DFT results

r2SCAN run on MnAu₁₂In₃ [P4/mmm, No. 123] finished: nearest-neighbour Au–Au distance = 2.87 Å, shortest Mn–Au bond length = 2.87 Å, shortest Au–In bond length = 2.94 Å
r2SCAN run on TiCrAg [P4/nmm, No. 129] finished: nearest-neighbour Cr–Cr distance = 2.50 Å, shortest Ti–Cr bond length = 2.69 Å, nearest-neighbour Ag–Ag distance = 2.91 Å
r2SCAN run on TlAgPuS₃ [Cmcm, No. 63] finished: shortest Ag–S bond length = 2.46 Å, shortest Pu–S bond length = 2.71 Å, shortest Tl–S bond length = 3.15 Å
r2SCAN run on ZrAg₂Zn₉ [R3̄m, No. 166] finished: nearest-neighbour Zn–Zn distance = 2.49 Å, shortest Ag–Zn bond length = 2.87 Å, shortest Zr–Zn bond length = 2.94 Å
r2SCAN run on Sr₅Ta₅O₁₇ [Pnnm, No. 58] finished: shortest Ta–O bond length = 1.85 Å, shortest Sr–O bond length = 2.48 Å
r²SCAN+rVV10 run on CaSnSe₂ [P4/nmm, No. 129] finished: shortest Ca–Se bond length = 2.94 Å, shortest Sn–Se bond length = 2.98 Å
r²SCAN+U run on A-site-ordered perovskite SmCu₃Fe₄O₁₂ finished: shortest Cu–O bond length = 1.87 Å, shortest Fe–O bond length = 2.00 Å, shortest Sm–O bond length = 2.59 Å
r2SCAN run on CaMg4Zn [Pmma] finished: shortest Mg–Zn bond length = 2.68 Å, shortest Ca–Zn bond length = 3.05 Å
r2SCAN run on Ca₃Pt₄Cd₈ [Fm3̄m, No. 225] finished: shortest Pt–Cd bond length = 2.77 Å, shortest Ca–Pt bond length = 2.87 Å
r2SCAN run on Ta6MnFe5 [Immm] finished: shortest Ta–Fe bond length = 2.64 Å, shortest Ta–Mn bond length = 2.64 Å
r²SCAN+U run on Ba2CaPuO6 [C2/m] finished: shortest Pu–O bond length = 2.06 Å, shortest Ca–O bond length = 2.31 Å, shortest Ba–O bond length = 2.70 Å
r2SCAN run on La₄YAu₅ [P4/mmm, No. 123] finished: shortest Y–Au bond length = 3.10 Å, shortest La–Au bond length = 3.25 Å